Calculated properties

Q: What does r2SCAN+rVV10 give for Bi₂Se₂S (#62)?
A: The formation energy is -0.4 eV/atom.

Task: estimate the r2SCAN meta-GGA result for In₃Rh (#136).
Answer: volume 22 Å³/atom

Q: What does r2SCAN+U+rVV10 give for CoSbF₆ (#147) (remark: the magnetic order is undecided)?
A: The largest atomic moment is 2.65 μB, the magnetisation is 0.00 T and the lead of parallel spins over the best other order is -1 meV per magnetic atom.

Task: estimate the r2SCAN with HSE06 band edges result for the magnesium vacancy in Zn₇MgSe₈ (#216) (in the growth that favours it most) (remark: further charges may be stable).
Answer: formation energy with Fermi level in mid gap 1.13 eV

Task: estimate the r2SCAN meta-GGA result for Mn2ZnGe (P4/mmm).
Answer: mean interband ε2 from 800 to 2500 nm 34

Q: What does r2SCAN meta-GGA give for Cu2SnS3 (Cmc21)?
A: The electrons per atom (filled shells, Cu 3d) is 9.7, the band centre from the Fermi level (filled shells, Cu 3d) is -2.16 eV, the electrons per atom (filled shells, Sn 5s) is 1.3, the band centre from the Fermi level (filled shells, Sn 5s) is -9.13 eV, the electrons per atom (filled shells, Sn 5p) is 1.9 and the electrons per atom (filled shells, S 3p) is 4.8.

Task: estimate the HSE06 hybrid DFT result for PbBa₃O₄ (#65).
Answer: formation energy -2.1 eV/atom

Q: What does r2SCAN meta-GGA give for GaZn₂Fe₅ (#139)?
A: The mean Bader charge (Fe) is 0.06 e, the mean Bader charge (Zn) is -0.10 e and the mean Bader charge (Ga) is -0.10 e.

Task: estimate the r2SCAN meta-GGA result for RhCoTa (#12) (-0.5% biaxial strain in the (001) plane) (remark: without LO-TO splitting).
Answer: highest zone-center phonon frequency 259 cm-1

Q: What does r2SCAN meta-GGA give for Rb2Os3O5Cl7 (C2/c)?
A: The net magnetic moment is 0.0 μB/atom.

Q: What does GGA-PBEsol give for Fe₂SrF₆ (#162)?
A: The lowest optical phonon at the zone centre (negative if imaginary) is -289.7 cm⁻¹.

Task: estimate the r2SCAN meta-GGA result for Ti₃Te₂Se₂ (#12).
Answer: plasma frequency 1.81 eV, rms Fermi velocity 2.50 ×10⁵ m/s, resistivity times mean free path 40.4 ×10⁻¹⁶ Ω m², lowest plasma frequency 1.20 eV, highest plasma frequency 2.56 eV and resistivity times mean free path along best axis 22.0 ×10⁻¹⁶ Ω m²